{"formula": "AlCu", "sg": "R-3m", "xc": "GGA-PBE", "density of states within about 0.2 eV of the Fermi energy [states/eV per atom]": 0.329, "mean magnitude of the group velocity on the Fermi surface [10⁵ m/s]": 9.149}
{"formula": "CaSn2Sb2", "sg": "P-3m1", "xc": "r²SCAN", "density of states within about 0.2 eV of the Fermi energy [states/eV per atom]": 0.511}
{"formula": "RuIrAgCu", "sg": "No. 156", "xc": "GGA-PBEsol", "density of states within about 0.2 eV of the Fermi energy [states/eV per atom]": 0.746, "mean magnitude of the group velocity on the Fermi surface [10⁵ m/s]": 4.730, "shear modulus (VRH average) [GPa]": 89.18, "E_VRH [GPa]": 235.7, "single-crystal elastic constant C11 [GPa]": 423.8, "single-crystal elastic constant C12 [GPa]": 164.5}
{"formula": "AlB2-type YB2", "xc": "r²SCAN", "density of states within about 0.2 eV of the Fermi energy [states/eV per atom]": 0.286, "mean magnitude of the group velocity on the Fermi surface [10⁵ m/s]": 6.518, "polarization-averaged intraband plasma energy [eV]": 5.217, "unscreened plasma energy in the basal plane [eV]": 5.403, "Drude ħω_p (c-axis component) [eV]": 4.825, "orientation-averaged ρλ product [10⁻¹⁶ Ω m²]": 12.22}
{"formula": "PtCu2", "sg": "I4/mmm", "xc": "PW91", "density of states within about 0.2 eV of the Fermi energy [states/eV per atom]": 0.361, "mean magnitude of the group velocity on the Fermi surface [10⁵ m/s]": 8.024}
{"formula": "TaOTe", "sg": "No. 31", "xc": "WC", "density of states within about 0.2 eV of the Fermi energy [states/eV per atom]": 0.602}
{"formula": "orthorhombic NiGe", "sg": "Pnma", "case": "(100) surface, 10.6 Å film", "xc": "GGA-PBEsol", "density of states within about 0.2 eV of the Fermi energy [states/eV per atom]": 0.440}
{"formula": "TiNbRu2", "sg": "No. 123", "xc": "MS2", "density of states within about 0.2 eV of the Fermi energy [states/eV per atom]": 0.668, "mean magnitude of the group velocity on the Fermi surface [10⁵ m/s]": 3.440}
{"formula": "NbMoSi4", "sg": "No. 65", "case": "(100)-oriented surface, film thickness 9.2 Å", "xc": "GGA-PBE", "density of states within about 0.2 eV of the Fermi energy [states/eV per atom]": 0.625}
{"formula": "δ-TiCu", "xc": "PW91", "density of states within about 0.2 eV of the Fermi energy [states/eV per atom]": 1.296, "mean magnitude of the group velocity on the Fermi surface [10⁵ m/s]": 3.697}
{"formula": "TaSnSe4", "sg": "P-3m1", "case": "+1.5% biaxial strain in the (0001) plane", "xc": "GGA-PBEsol", "density of states within about 0.2 eV of the Fermi energy [states/eV per atom]": 0.371}
{"formula": "Ti2NbCN2", "sg": "I4/mmm", "case": "on the lattice of Ti2VCN2", "xc": "r²SCAN", "density of states within about 0.2 eV of the Fermi energy [states/eV per atom]": 0.299, "polarization-averaged intraband plasma energy [eV]": 6.862, "unscreened plasma energy in the basal plane [eV]": 7.939, "Drude ħω_p (c-axis component) [eV]": 3.900, "orientation-averaged ρλ product [10⁻¹⁶ Ω m²]": 8.159, "bulk resistivity × MFP, basal plane [10⁻¹⁶ Ω m²]": 6.198}
{"formula": "Ta", "sg": "Im-3m", "observed": "plasma energy = 6.2 eV", "xc": "r²SCAN", "density of states within about 0.2 eV of the Fermi energy [states/eV per atom]": 1.252, "mean magnitude of the group velocity on the Fermi surface [10⁵ m/s]": 6.191, "polarization-averaged intraband plasma energy [eV]": 8.857, "orientation-averaged ρλ product [10⁻¹⁶ Ω m²]": 4.330}
{"formula": "W3Ge2Si4", "sg": "No. 42", "case": "(100)-oriented surface, film thickness 6.9 Å", "xc": "GGA-PBE", "density of states within about 0.2 eV of the Fermi energy [states/eV per atom]": 0.697}
{"formula": "AlP2", "sg": "No. 191", "xc": "GGA-PBEsol", "density of states within about 0.2 eV of the Fermi energy [states/eV per atom]": 0.401, "mean magnitude of the group velocity on the Fermi surface [10⁵ m/s]": 12.50, "polarization-averaged intraband plasma energy [eV]": 11.41, "unscreened plasma energy in the basal plane [eV]": 12.23, "Drude ħω_p (c-axis component) [eV]": 9.561, "orientation-averaged ρλ product [10⁻¹⁶ Ω m²]": 5.162}
{"formula": "TaGaP", "sg": "No. 189", "case": "+0.5% [0001] uniaxial strain", "xc": "GGA-PBEsol", "density of states within about 0.2 eV of the Fermi energy [states/eV per atom]": 0.466, "strain energy per atom [meV atom⁻¹]": 0.104, "uniaxial tensile stress (negative in compression) [GPa]": 0.575}
{"formula": "Hf2Au", "sg": "I4/mmm", "xc": "r²SCAN", "density of states within about 0.2 eV of the Fermi energy [states/eV per atom]": 0.313, "mean magnitude of the group velocity on the Fermi surface [10⁵ m/s]": 5.499}
{"formula": "GaCu2", "sg": "No. 139", "xc": "GGA-PBEsol", "density of states within about 0.2 eV of the Fermi energy [states/eV per atom]": 0.253, "mean magnitude of the group velocity on the Fermi surface [10⁵ m/s]": 10.62, "single-crystal elastic constant C11 [GPa]": 132.9, "single-crystal elastic constant C12 [GPa]": 139.7, "single-crystal elastic constant C13 [GPa]": 124.3, "single-crystal elastic constant C33 [GPa]": 197.8}
{"formula": "L12 AuCu3", "case": "P = 8 GPa", "observed": "AuCu3 (Pm-3m) at ambient pressure: C11 = 190.7 GPa (single crystal), C44 = 66.3 GPa (single crystal); AuCu3 (fcc, Fm-3m) at ambient pressure: Young's modulus = 114.74 GPa (polycrystal); AuCu3 (fcc, Pm-3m) at ambient pressure: C12 = 138.3 GPa (single crystal, ordered)", "xc": "GGA-PBEsol", "density of states within about 0.2 eV of the Fermi energy [states/eV per atom]": 0.268, "shear modulus (VRH average) [GPa]": 67.52, "E_VRH [GPa]": 183.3, "single-crystal elastic constant C11 [GPa]": 265.9, "single-crystal elastic constant C12 [GPa]": 189.3, "single-crystal elastic constant C44 [GPa]": 98.62}
{"formula": "face-centered cubic Li", "xc": "revPBE", "density of states within about 0.2 eV of the Fermi energy [states/eV per atom]": 0.499, "mean magnitude of the group velocity on the Fermi surface [10⁵ m/s]": 8.051}
{"formula": "rhombohedral Bi", "sg": "No. 166", "case": "P = 2 GPa", "xc": "LDA", "remark": "doubtful", "density of states within about 0.2 eV of the Fermi energy [states/eV per atom]": 0.049}
{"formula": "MoSi2-type Ti2Pd", "sg": "I4/mmm", "xc": "revPBE", "density of states within about 0.2 eV of the Fermi energy [states/eV per atom]": 0.618, "mean magnitude of the group velocity on the Fermi surface [10⁵ m/s]": 4.231}
{"formula": "MnVAs2Br2", "sg": "No. 6", "xc": "revPBE", "remark": "doubtful", "density of states within about 0.2 eV of the Fermi energy [states/eV per atom]": 0.353, "spin polarization around the Fermi energy [%]": 26.19}
{"formula": "ε-ZrH2", "sg": "I4/mmm", "xc": "GGA-PBEsol", "density of states within about 0.2 eV of the Fermi energy [states/eV per atom]": 0.193, "mean magnitude of the group velocity on the Fermi surface [10⁵ m/s]": 4.547, "polarization-averaged intraband plasma energy [eV]": 3.760, "unscreened plasma energy in the basal plane [eV]": 3.697, "Drude ħω_p (c-axis component) [eV]": 3.882, "orientation-averaged ρλ product [10⁻¹⁶ Ω m²]": 19.16}